First-principles data

formula  functional  remark  result
In0.375Ga0.625As0.625P0.375/GaAs heterojunction, strained to GaAs (001)  HSE06 + spin-orbit coupling  -  conduction-band edge of the second layer above that of the first layer 0.114 eV; valence-band edge of the first layer above that of the second layer -0.062 eV; calculated E_g(first layer) 1.252 eV; calculated E_g(second layer) 1.304 eV
In0.3125Al0.0625Ga0.625P/AlxGa1−xAs (x = 0.625) heterojunction, strained to GaAs (001)  HSE06 + spin-orbit coupling  -  conduction-band edge of the second layer above that of the first layer 0.053 eV; valence-band edge of the first layer above that of the second layer -0.119 eV; calculated E_g(first layer) 2.021 eV; calculated E_g(second layer) 1.955 eV
InP/In0.5Al0.5As0.5625P0.4375 on InP(001)  HSE06 + spin-orbit coupling  -  conduction-band edge of the second layer above that of the first layer 0.405 eV; valence-band edge of the first layer above that of the second layer -0.068 eV; calculated E_g(first layer) 1.384 eV; calculated E_g(second layer) 1.721 eV
BaxCa1−xTiO3 (x = 0.5)/CaHfO3 heterojunction, strained to SrTiO3 (001)  a dielectric-dependent hybrid + spin-orbit coupling  this method failed a lab check: barrier for electrons  conduction-band edge of the second layer above that of the first layer 2.664 eV
KNbO3/BaxCa1−xTiO3 (x = 0.5) heterojunction, strained to KNbO3 (001)  a dielectric-dependent hybrid + spin-orbit coupling  this method failed a lab check: barrier for electrons  conduction-band edge of the second layer above that of the first layer 0.515 eV
Al0.9375Ga0.0625As0.6875P0.3125/GaAs on GaAs(001)  HSE06 + spin-orbit coupling  -  conduction-band edge of the second layer above that of the first layer 0.028 eV; valence-band edge of the first layer above that of the second layer -0.648 eV; calculated E_g(first layer) 1.924 eV; calculated E_g(second layer) 1.304 eV
InAs/Al0.6875Ga0.3125P0.1875Sb0.8125 heterojunction, strained to InAs (001)  HSE06 + spin-orbit coupling  -  conduction-band edge of the second layer above that of the first layer 1.182 eV; valence-band edge of the first layer above that of the second layer -0.244 eV; calculated E_g(first layer) 0.300 eV; calculated E_g(second layer) 1.238 eV
ZnxCd1−xSe (x = 0.25)/HgxMg1−xSe (x = 0.25) heterojunction, strained to Zn0.25Cd0.75Se (001)  HSE06 + spin-orbit coupling  -  conduction-band edge of the second layer above that of the first layer 0.296 eV; valence-band edge of the first layer above that of the second layer 0.352 eV; calculated E_g(first layer) 1.535 eV; calculated E_g(second layer) 2.184 eV
PbZrO3/LaScO3 heterojunction, strained to LaScO3 (001)  a dielectric-dependent hybrid + spin-orbit coupling  this method failed a lab check: barrier for electrons  conduction-band edge of the second layer above that of the first layer 1.908 eV
PbZrO3/La0.5Y0.5ScO3 on LaScO3(001)  a dielectric-dependent hybrid + spin-orbit coupling  this method failed a lab check: barrier for electrons  conduction-band edge of the second layer above that of the first layer 1.96 eV
InAs1−xPx (x = 0.4375)/InxAl1−xAs (x = 0.8125) heterojunction, strained to InP0.75Sb0.25 (001)  HSE06 + spin-orbit coupling  -  conduction-band edge of the second layer above that of the first layer 0.044 eV; valence-band edge of the first layer above that of the second layer -0.060 eV; calculated E_g(first layer) 0.672 eV; calculated E_g(second layer) 0.657 eV
AlAs1−xSbx (x = 0.6875)/In0.125Ga0.875As0.125Sb0.875 heterojunction, strained to InP (001)  HSE06 + spin-orbit coupling  -  conduction-band edge of the second layer above that of the first layer -0.137 eV; valence-band edge of the first layer above that of the second layer -0.669 eV; calculated E_g(first layer) 1.32 eV; calculated E_g(second layer) 0.517 eV
GaAs0.4375Sb0.5625/In0.25Al0.75As on In0.125Ga0.875As(001)  HSE06 + spin-orbit coupling  -  conduction-band edge of the second layer above that of the first layer 0.0520 eV; valence-band edge of the first layer above that of the second layer 1.03 eV; calculated E_g(first layer) 0.791 eV; calculated E_g(second layer) 1.88 eV
AlxGa1−xP (x = 0.3125)/AlxGa1−xP (x = 0.1875) heterojunction, strained to In0.0625Ga0.9375P (001)  HSE06 + spin-orbit coupling  -  conduction-band edge of the second layer above that of the first layer 0.088 eV; valence-band edge of the first layer above that of the second layer -0.076 eV; calculated E_g(first layer) 2.195 eV; calculated E_g(second layer) 2.207 eV
Ge/In0.5Ga0.5P on Ge(110)  HSE06 + spin-orbit coupling  this method failed a lab check: barrier for electrons  conduction-band edge of the second layer above that of the first layer 0.228 eV
GaN/InxGa1−xN (x = 0.0625) heterojunction, strained to GaN (10−10)  HSE06 + spin-orbit coupling  -  conduction-band edge of the second layer above that of the first layer -0.156 eV; calculated E_g(first layer) 3.22 eV; calculated E_g(second layer) 2.99 eV